Simulation summary

r2SCAN meta-GGA gives KMnTe$_2$(112) (I-4m2) a γ$_{surf}$ of 0.21 J/m2.